Calculated properties

r²SCAN+rVV10 gives NbSe5 (space group Cmcm) an electrons per atom (filled shells, Nb 4d) of 4.1, a band centre from the Fermi level (filled shells, Nb 4d) of -3.79 eV, an electrons per atom (filled shells, Se 4p) of 4.1 and a band centre from the Fermi level (filled shells, Se 4p) of -4.12 eV.

r²SCAN+rVV10 gives C₆H₄BO₂Br (space group C2/c) an electrons per atom (filled shells, O 2p) of 4.5, a band centre from the valence band top (filled shells, O 2p) of -5.65 eV, an electrons per atom (filled shells, Br 4p) of 5.1 and a band centre from the valence band top (filled shells, Br 4p) of -3.00 eV.